DFT (r2SCAN) run on Ir3 La2 Sn1 (space group R-3m) finished: number of electrons in occupied 5d states per La atom = 2.2, lanthanum 5d band centre (filled states only, Fermi level at zero) = -2.85 eV, number of electrons in occupied 4f states per La atom = 0.2, lanthanum 4f band centre (filled states only, Fermi level at zero) = -1.93 eV, number of electrons in occupied 5d states per Ir atom = 8.0, iridium 5d band centre (filled states only, Fermi level at zero) = -2.52 eV
r²SCAN+rVV10 run on cuprous sulfate (Cu2SO4) (space group Fddd), (001) surface plane, terminated by CuO2 over S, from the bulk band edges finished: E_vac − E_VBM = 5.1 eV
r²SCAN+rVV10 run on As3 Ga3 In2 S3 (space group Pmm2), temp. 600 K finished: heat-carrier mean free path (median) = 14 nm, thermal-conductivity-weighted median phonon group velocity = 1.9 km s⁻¹, median lifetime of heat-carrying phonons = 9.0 ps
HSE06 + SOC run on junction between GaAs0.25Sb0.75 and In0.625Ga0.375As (substrate: InP(001)) finished: electron barrier from GaAs0.25Sb0.75 into In0.625Ga0.375As = -0.683 eV, hole barrier from GaAs0.25Sb0.75 into In0.625Ga0.375As = 0.584 eV, theoretical energy gap of GaAs0.25Sb0.75 = 0.634 eV, theoretical energy gap of In0.625Ga0.375As = 0.536 eV
DFT (r2SCAN) run on Co1 Y2 Zn3 (space group Cm) finished: 46 component of the elastic stiffness tensor in Voigt notation = 1.9 GPa
r²SCAN, at 300 K with vibrations run on Ge3Si13 (space group P1) finished: vibrationally corrected r²SCAN volume at 300 K = 20.71 Å³/atom
DFT (r2SCAN) run on Cu3 Ni2 Zn4 (space group C2/m) finished: average volume per atom = 12 Å³/atom
DFT (r2SCAN) run on Rb2SiO3 (space group P21/c) finished: m_e* (25° from [100]) = 0.50 m_e, m_e* perpendicular to that axis = 0.47 m_e
DFT (r2SCAN) run on Na2 P2 Th1 (space group P-3m1), +1.5% uniaxial deformation along [0001] finished: lattice parameter a = 4.373 Å, cell length c = 7.488 Å, mass per unit volume = 4.551 g/cm3, average nearest-neighbor distance = 2.860 Å, minimum distance from P to its nearest neighbors = 2.837 Å, first-shell P bond distance (max.) = 3.130 Å
r²SCAN+rVV10 run on La4 Pd3 Sb8 (space group P-4m2) finished: average Bader volume of La = 22.7 Å^3, average Bader volume of Pd = 20.0 Å^3, average Bader volume of Sb = 31.6 Å^3
DFT (r2SCAN) run on Fe3ZnN (space group R-3m) finished: G-modulus = 76.8 GPa, E = 200 GPa, lateral contraction ratio ν = 0.30, mass per unit volume = 7.38 g/cm3, bulk modulus under hydrostatic loading = 166 GPa, universal elastic anisotropy index = 0.13
hybrid DFT (HSE06) run on As2 Mn1 Zr1 (space group P4/nmm) finished: theoretical bandgap energy = 0.0 eV
DFT (r2SCAN) run on Ba1 C1 F2 O3 Zn1 (space group P63/m), temp. 300 K finished: frequency at 50% cumulative lattice thermal conductivity = 52 cm^-1, frequency at 90% cumulative lattice thermal conductivity = 244 cm^-1
DFT (r2SCAN) run on Ba5 In6 (space group P-6m2) finished: d ln M/d ln V = 2.22, bulk modulus under hydrostatic loading = 26.8 GPa
DFT (r2SCAN) run on In3 Mo1 Ti4 (space group P4/mmm) finished: density of states at the Fermi level = 0.56 per eV per atom
DFT (r2SCAN) run on Al1 Ga3 Y3 (space group C2/m) finished: 44 component of the elastic stiffness tensor in Voigt notation = 72.8 GPa, 55 component of the elastic stiffness tensor in Voigt notation = 49.5 GPa, 66 component of the elastic stiffness tensor in Voigt notation = 58.7 GPa, 15 component of the elastic stiffness tensor in Voigt notation = -2.9 GPa, 25 component of the elastic stiffness tensor in Voigt notation = 2.1 GPa, 35 component of the elastic stiffness tensor in Voigt notation = 2.4 GPa